{"formula": "tetragonal LuOI", "sg": "P4/nmm", "xc": "r2SCAN+D3", "unit-cell volume [Å³]": 135.8, "number of formula units Z": 2}
{"formula": "TiW2O6", "sg": "P3m1", "xc": "r2SCAN+U", "unit-cell volume (27 atoms) [Å³]": 296.7}
{"formula": "Ba7CaPt8Te8O48", "sg": "P312", "xc": "r2SCANh", "cell volume V (72 atoms) [Å³]": 1087, "volume per atom [Å³]": 15.10}
{"formula": "rhombohedral Cd", "sg": "R-3m", "xc": "r²SCAN", "cell volume V (hexagonal axes, 3 atoms) [Å³]": 65.23}
{"formula": "orthorhombic Ru3Cu", "sg": "Pmm2", "xc": "GGA-PBEsol", "unit cell volume [Å³]": 51.90, "number of atoms in the cell": 4}
{"formula": "GaBNAs", "sg": "Pmn21", "xc": "PET-MAD-S 1.6 (machine-learned potential)", "conventional cell volume (Z = 2) [Å³]": 100.2}
{"formula": "tetragonal ZrCuSiAs", "sg": "P4/nmm", "xc": "GGA-PBEsol", "volume of the conventional unit cell [Å³]": 125.7, "number of formula units Z": 2}
{"formula": "orthorhombic AsSeI", "sg": "Pnma", "xc": "rev-vdW-DF2", "conventional cell volume (12 atoms) [Å³]": 346.7}